First-principles data

| formula | space group | functional | result |
|---|---|---|---|
| NbV3B4 | Cm, no. 8 | r2SCAN | unit cell volume 154.5 Å³; number of formula units Z 2 |
| CsK2Rb2F5 | C2/m | PET-MAD-S 1.6+D3(BJ) (machine-learned potential) | unit cell volume 427.8 Å³; number of formula units Z 2 |
| Y3Sc3AsSe5 | Cm, no. 8 | PET-MAD-S 1.6 (machine-learned potential) | unit cell volume 534.1 Å³; number of formula units Z 2 |
| Cd3HgZn2S6 | Cm, no. 8 | r2SCAN | unit cell volume (Z = 2) 563.3 Å³; volume per atom 23.47 Å³ |
| WRuN | P4/nmm, no. 129 | PBE | unit cell volume (6 atoms) 70.17 Å³ |
| calcium metavanadate | Fm-3m, no. 225 | PBE | unit cell volume 420.6 Å³; number of formula units Z 4 |
| TiNb3N2 | Imm2, no. 44 | PET-OMat-S (machine-learned potential) | unit cell volume (12 atoms) 164.3 Å³; volume per atom 13.69 Å³ |
| HfBe6B6 | R-3m, no. 166 | r2SCAN | unit cell volume (hexagonal axes) 364.3 Å³; number of atoms in the cell 39 |